1. Mg6IrPd2 (P-3m1): r2SCAN formation energy -0.41 eV/atom
2. CuCr4VS8 (F-43m): r2SCAN formation energy -1.01 eV/atom
3. TiAl3N4 (Pm-3m): PET-OMAD-S (machine-learned potential) formation energy -1.40 eV/atom
4. Ba2In2O5 (P4/mmm): PBEsol formation energy -2.12 eV/atom